{"formula": "C18H24CuN6O6", "sg": "No. 2", "xc": "r2SCAN+rVV10", "unit-cell volume [Å³]": 480.7, "number of atoms in the cell": 55}
{"formula": "PtNiGe2", "sg": "No. 11", "xc": "PET-MAD-S 1.6 (machine-learned potential)", "unit-cell volume [Å³]": 119.4, "number of atoms in the cell": 8}
{"formula": "KBa2V3O10", "sg": "P4/mmm", "xc": "PBE+U", "unit-cell volume (Z = 1) [Å³]": 224.5}
{"formula": "Y6PO12", "sg": "R-3", "xc": "SevenNet-l3i5 (machine-learned potential)", "unit-cell volume (hexagonal axes, 57 atoms) [Å³]": 752.9, "volume per atom [Å³]": 13.21}